DFT results

[r²SCAN+rVV10] monoclinic CsAgOsCl6 [C2]: total magnetic moment = 0.00 μB per formula unit
[r²SCAN] NaInO2 [Fd-3m]: magnetic moment per formula unit = 0.00 μB
[r²SCAN] orthorhombic Ru4CoNi2 [Fmm2] (remark: doubtful; another spin order may be lower): magnetic moment = 3.30 μB per formula unit
[r²SCAN] trigonal ThMg2C2 [P-3m1]: net moment per formula unit = 0.00 μB
[PBEsol] rhombohedral ErTlSe2 [R-3m] (remark: other calculations of this phase find no net moment): total magnetic moment = 2.80 μB per formula unit
[PBEsol] cubic Ce3GeN [Pm-3m] (remark: another spin order may be lower): net moment per formula unit = 1.61 μB
[HSE06] monoclinic ZrSn7O16 [P2/m]: total magnetic moment = 0.00 μB per formula unit
[r²SCAN+rVV10] tetragonal NaAlSi [P4/nmm]: magnetic moment = 0.00 μB per formula unit
[CAM-B3LYP] Li2MgCoF6 [R3] (remark: another spin order may be lower): total spin moment = 3.0 μB per formula unit
[r²SCAN] tetragonal CoAu7 [I4/mmm] (remark: not the ground state): magnetic moment = 1.98 μB per formula unit
[r²SCAN] orthorhombic Co2Pt [Immm]: total spin moment = 4.36 μB/formula unit
[r²SCAN] tetragonal zinc silicon nitride [I-42d]: total spin moment = 0.00 μB per formula unit
[r²SCAN] cubic Zr3TiO8 [Ia-3]: total magnetic moment per formula unit = 0.00 μB
[rMS-RPBEl] PdNi2Al [P4/mmm] (remark: another spin order may be lower): magnetic moment = 0.86 μB per formula unit
[TASK] U3O8 [P-62m] (remark: other calculations of this phase find no net moment): total spin moment = 2.00 μB/formula unit
[LDA] YGa [Cmcm]: total spin moment = 0.00 μB/formula unit